- MgCdZn$_{2}$S$_{4}$ [I$\bar{4}$]: PBEsol cell volume 340.7 Å³, number of formula units Z 2
- Pt$_{7}$Sb [Fm$\bar{3}$m]: rev-vdW-DF2 cell volume (32 atoms) 514.2 Å³, volume per atom 16.07 Å³